First-principles data

When Cd2Ge3 in C2/m is calculated with GGA-PBEsol, the unit cell volume is 202.6 Å³ and the number of formula units Z is 2.
We ran GGA-PBE on GeSi11 in Pmm2 and found that its unit cell volume is 249.2 Å³ and its number of formula units Z is 1.
When MoCr3Al2C2 in P3m1 is calculated with TM, the unit cell volume is 91.47 Å³, the number of formula units Z is 1 and the volume per atom is 11.43 Å³.
We ran r2SCAN+U+rVV10 on Rb3FeCl5 in I422 and found that its unit cell volume is 1065 Å³ and its number of atoms in the cell is 36.
We ran MACE-MPA-0 (machine-learned potential) on ordered GeS0.2Se0.4Te0.4 in I4mm and found that its unit cell volume (20 atoms) is 491.9 Å³.
We ran GGA-PBEsol on Co5Pt2PdNi2 in P4/mmm and found that its unit cell volume (10 atoms) is 119.3 Å³.
When SrZrNi2 in P4/mmm is calculated with MS0, the unit cell volume is 78.84 Å³ and the number of formula units Z is 1.
When CoAl3 in P63/mmc is calculated with r²SCAN, the unit cell volume is 110.0 Å³ and the number of atoms in the cell is 8.
When USeF in P-6m2 is calculated with r²SCAN, the unit cell volume is 61.05 Å³ and the number of atoms in the cell is 3.
When Ti2WCu in P4/mmm is calculated with r²SCAN, the unit cell volume is 60.68 Å³, the number of formula units Z is 1 and the volume per atom is 15.17 Å³.
When Na2RbPS4 in I-42m is calculated with r²SCAN, the unit cell volume is 414.4 Å³ and the number of atoms in the cell is 16.
When PbSbO2I in Cmcm is calculated with r2SCAN+rVV10, the unit cell volume (20 atoms) is 432.4 Å³.